Calculated properties

Ho3 Rh2 Si3 (space group Cmcm) by r2SCAN meta-GGA → shear modulus 70 GPa, Young's modulus 177 GPa
Y2Nb3Si4 (space group P41212) by r2SCAN meta-GGA → shear modulus 103 GPa, Young's modulus 250 GPa, Poisson ratio 0.22, density 5.82 g/cm³, hydrostatic bulk modulus 146 GPa, universal anisotropy index 0.05
Rh4 Sb1 Sn1 (space group Pmn2$_{1}$) by r2SCAN meta-GGA → shear modulus 57 GPa, Young's modulus 155 GPa
In2 Sb1 Ti8 (space group C2/m) by r2SCAN meta-GGA → shear modulus 52.6 GPa, Young's modulus 136 GPa, Poisson ratio 0.29, density 6.06 g/cm³, hydrostatic bulk modulus 108 GPa, universal anisotropy index 2.2